PBEsol gives hexagonal Mg3Sc3Au2 (space group P-62m) a conventional cell volume (Z = 1) of 167.8 Å³.
r2SCAN+rVV10 gives Hg3Te2At2 (space group I212121) a conventional cell volume of 1028 Å³ and a number of formula units Z of 4.